DFT results

compound & space group & method & remark & result \\
\hline
CaEuPd4Tl2 & P-6m2 & DFT (r2SCAN) & - & number of 5d electrons per europium atom in filled states 1.6; normalized first moment of the occupied Eu 5d projected density of states about E_F -2.96 eV; number of 4f electrons per europium atom in filled states 6.8; normalized first moment of the occupied Eu 4f projected density of states about E_F -0.27 eV; number of 4d electrons per palladium atom in filled states 9.4; normalized first moment of the occupied Pd 4d projected density of states about E_F -2.80 eV \\
trigonal CsTlGa2I8 & P-3, no. 147 & r2SCAN+rVV10 & - & band center ε_4s − E_VBM of occupied Ga states -6.94 eV; number of 4p electrons per gallium atom in filled states 1.8; number of 5p electrons per iodine atom in filled states 5.2; band center ε_5p − E_VBM of occupied I states -1.45 eV \\
tetragonal Rb2(N3)I & P4/mbm, no. 127 & r2SCAN+rVV10 & - & Rb phonon band center 74 1/cm; N phonon band center 615 1/cm; I phonon band center 61 1/cm \\
Hf5S8 & C2/m & DFT (r2SCAN) & - & density of states at the Fermi energy including spin-orbit interaction 0.31 per eV per atom; SOC-corrected cohesive energy 5.86 eV per atom \\
monoclinic Ba3Ge2N2 & P2_1/m, no. 11 & r2SCAN+SOC & The undoped crystal's own electrons and holes change the coefficient by 10 μV/K or more up to 10²¹ per cm³ at 300 K, up to 10²¹ at 600 K and up to 10²¹ at 900 K, and the second set's often at heavier doping and lower temperature too. Those values, of which some even have their sign reversed, hang on the overlap, and on giving electrons and holes the same relaxation time. r2SCAN can close a real gap. HSE06 gives these bands no gap & undoped electrical conductivity over relaxation time along the third principal axis at room temperature 2.9 ×10¹⁸ per Ω m s; undoped electrical conductivity over relaxation time along the third principal axis at 600 K 2.9 ×10¹⁸ per Ω m s; undoped electrical conductivity over relaxation time along the third principal axis at 900 K 2.9 ×10¹⁸ per Ω m s \\
VPd8Al2 & C2/m & DFT (r2SCAN) & - & plasma frequency 2.95 eV; Fermi velocity v_F (rms) 3.38 ×10⁵ m/s; λ × ρ_0 21.4 ×10⁻¹⁶ Ω m²; smallest principal plasma frequency 2.64 eV; highest plasma frequency ω_p in any direction 3.12 eV; product of bulk resistivity and mean free path (ρ_0λ) along the optimal axis 18.6 ×10⁻¹⁶ Ω m² \\
tetragonal Cs4CoO4 & I-42m, no. 121 & r2SCAN+U+rVV10 & - & formation enthalpy -1.31 eV per atom \\
tetragonal YCuPH & P4/nmm, no. 129 & DFT (r2SCAN) & - & average net Bader charge per Y atom 1.85 e; average net Bader charge per Cu atom 0.17 e; average net Bader charge per P atom -1.32 e; average net Bader charge per H atom -0.71 e \\